{"compound": "NbIrS4", "space_group": "Pmn21, orthorhombic", "method": "HSE06 + SOC", "undoped Seebeck coefficient at 600 K [μV/K]": -300, "undoped Seebeck coefficient at 900 K [μV/K]": -263}
{"compound": "wurtzite InSb", "method": "HSE06 + SOC", "thermopower S (undoped, a direction, 300 K) [μV/K]": -179, "thermopower S (undoped, a direction, 600 K) [μV/K]": -121, "thermopower S (undoped, a direction, 900 K) [μV/K]": -113, "intrinsic Seebeck coefficient along the c axis at 300 K [μV/K]": -225, "intrinsic Seebeck coefficient along the c axis at 600 K [μV/K]": -148, "intrinsic Seebeck coefficient along the c axis at 900 K [μV/K]": -119}